First-principles data

According to PET-OMAD-S (machine-learned potential), ZrSi2O6 (P-31m, no. 162) has a lowest ω_opt(Γ) (< 0 if imaginary) of 196.8 cm⁻¹, an average linear CTE at 300 K of 4.189 ppm/K, a linear thermal expansion coefficient perpendicular to the c axis at 300 K of 4.321 ppm/K, an α_c at 300 K of 3.926 ppm/K, a Gruneisen gamma at 300 K of 1.086 and a molar heat capacity at constant pressure and 300 K of 146.07 J/(mol K). According to PET-OMAD-S (machine-learned potential), LiPdIn2 (Fm-3m, no. 225) has a lowest ω_opt(Γ) (< 0 if imaginary) of 122.4 cm⁻¹, an average linear CTE at 300 K of 20.25 ppm/K, a Gruneisen gamma at 300 K of 2.103, a molar heat capacity at constant pressure and 300 K of 97.44 J/(mol K) and a S at 298.15 K of 151.76 J/(mol K).